First-principles data

When In migration by the vacancy mechanism in Si (diamond-cubic, on Si's site, paired with a vacancy of Si, charge 0, unpaired electrons: 1) is calculated with RPA+ on r2SCAN's orbitals (remark: r2SCAN's gap at that k-point is only 0.32 eV in one structure, and the RPA is unsure at small gaps; r2SCAN's own value at that k-point differs by 0.41 eV from that with the cell's usual sampling, so the defect's levels disperse or its state differs; The program warned of lost_moment; this method missed its lab check), the energy barrier for migration in three dimensions is 2.51 eV. When trigonal AlPO4(0001) with a hexagonal Zn(0001) overlayer is calculated with r2SCAN+rVV10 with HSE06 band edges (remark: this method failed a lab check: a barrier's change between two metals on one substrate), the electron injection barrier is 3.30 eV and the hole injection barrier is 4.55 eV. When GaAgSrGe2 in I-4m2 is calculated with r2SCAN, the wavelength of the reflectance dip is 410 nm and the R_min at the reflectivity dip is 51 %. We ran r2SCAN on CdMgO2 in P4/mmm and found that its volume is 11.6 A^3/atom. We ran r2SCAN on AlNa3As2 in Ibam and found that its mh* along c is 0.64 mₑ, its mh* (∥ a) is 2.7 mₑ and its effective hole mass parallel to b is 2.9 mₑ. When Y4ZnN3 in P63/mmc is calculated with r2SCAN, the elastic tensor component C11 is 233 GPa, the elastic tensor component C12 is 71.7 GPa, the elastic tensor component C13 is 54.0 GPa, the elastic tensor component C33 is 177 GPa and the elastic tensor component C44 is 51.3 GPa. When LaScAu2 in P4/mmm is calculated with r2SCAN, the K0 is 91 GPa. We ran r2SCAN on MoMn3 in Immm ((001)-plane biaxial strain: -2.4%) (remark: doubtful) and found that its lowest optical-branch frequency at the BZ center (negative for an imaginary mode) is 121.3 cm^-1. When interstitial H in stannite Cu2CdSnS4 in I-42m is calculated with r2SCAN with HSE06 band edges, the (+1/0) donor level above the valence band is 1.05 eV and the (+1/0) donor level below the conduction band is 0.01 eV. When the point defect Va_Mo in molybdenum sulfoselenide in P-3m1 is calculated with r2SCAN+rVV10 with HSE06 band edges (remark: further charges may be stable), the (+1/0) donor level above the valence band is 0.04 eV, the (+1/0) donor level below the conduction band is 1.25 eV, the (0/-1) acceptor level above the valence band is 0.37 eV, the (0/-1) acceptor level below the conduction band is 0.92 eV, the (-1/-2) double acceptor level above the valence band is 0.81 eV and the (-1/-2) double acceptor level below the conduction band is 0.48 eV. When SnZrAg6Se8 in Amm2 is calculated with HSE06, the volume is 27.6 A^3/atom. We ran HSE06 on the point defect Pd_Ge^0 in Ga3PdCa3Ge2 in P31m (supercell size: 54 atoms) and found that its electronic DOS in a window of about ±0.4 eV centered on the Fermi energy is 0.263 states/eV per atom.